Compound & Symmetry & Theory & Result \\
\hline
Sr2CrO4 & Pnma & r2SCAN+U & m*h,b 2.8 m_0; mh* (∥ c) 5.2 m_0; hole effective mass along the a axis 9.9 m_0 \\
PtSO4 & Ibam & r2SCAN+rVV10 & hole effective mass along the a axis 1.6 m_0; mh* (∥ c) 3.0 m_0; m*h,b 4.3 m_0 \\
C24H18Cl2N2PdS2 & P-1 & r2SCAN+rVV10 & hole effective mass mh* at 4° to the [1−10] axis 1.9 m_0; hole effective mass mh* at 17° to the [110] axis 14 m_0; hole mass 11° off the ab-plane normal 20 m_0 \\
KCaTmBr6 & P-31c & r2SCAN+rVV10 & mh (∥ ab) 15 m_0; mh* (∥ c) 1.4 m_0 \\